DFT results

When Mg8InGa5 in I-4 is calculated with r²SCAN, the unit cell volume is 583.2 Å³ and the number of formula units Z is 2.
When Pd4CoCu3O8 in R-3m is calculated with CHGNet 0.3.0 (machine-learned potential), the unit cell volume (hexagonal axes) is 545.9 Å³ and the number of formula units Z is 3.